| compound | space group | functional | result |
|---|---|---|---|
| K₂NaErCl₆ | P2₁/c, #14 | r2SCAN+rVV10 | m_h at 15° to [001] 11 m_0; effective mass of holes in the b direction 25 m_0; effective hole mass along a direction tilted 15° from the normal to the b–c plane 27 m_0 |
| Ag₂CrO₂(PO₄) | C2/m, #12 | r2SCAN+U | effective mass of holes in the b direction 1.7 m_0; effective hole mass along a direction tilted 9° from the normal to the b–c plane 3.7 m_0; m_h at 9° to [001] 5.1 m_0 |